{"compound": "double perovskite Sr2SmSbO6", "system": "Si(Sb), at the chemical potential limit most favorable to the defect", "method": "r²SCAN with HSE06 band edges", "remark": "further charges may be stable", "defect formation energy E^f for a mid-gap Fermi level [eV]": 2.30}
{"compound": "MgInGaTe4", "space_group": "I-4, no. 82", "method": "r²SCAN+rVV10 shifted to the HSE06 gap", "ordinary refractive index at 589 nm": 3.30, "refractive index for 589 nm light polarised parallel to the c-axis": 3.25}
{"compound": "Gd(NO3)(OH)2", "space_group": "P21, no. 4", "method": "r²SCAN+rVV10", "energy above the hull (EAH) [meV atom⁻¹]": 0.0, "atomization energy per atom [eV atom⁻¹]": 4.77, "density [g/cc]": 4.77}
{"compound": "BiSbS3", "space_group": "Pnma, no. 62", "system": "v(Bi)", "method": "r²SCAN+rVV10 with HSE06 band edges", "zero-phonon line energy E_ZPL for capture of an electron by the defect with charge +3 [eV]": 1.24, "relaxation energy for electron capture in charge state +3 [eV]": 1.34}